Q: What does r²SCAN, quasi-harmonic to first order give for Sc6Fe16Ga7Ge in Fm-3m?
A: The r2SCAN-calculated average linear thermal expansivity at T = 300 K is 8.7 ppm/°C, the linear thermal expansivity α averaged from 300 K to 1000 K using the r2SCAN meta-GGA is 9.1 ppm/°C, the r2SCAN-calculated mean Grüneisen constant at 300 K is 1.07 and the constant-volume thermal pressure coefficient at 300 K from the r2SCAN functional is 2.85 MPa/K.